When K2AcSbTe4 (P2/m, monoclinic) is calculated with DFT (r2SCAN), the cell volume is 312.4 Å³, the number of atoms in the cell is 8 and the volume per atom is 39.05 Å³.

When Ca4Ta6O19 (I23, cubic) is calculated with r2SCAN+rVV10, the cell volume is 784.2 Å³ and the number of atoms in the cell is 58.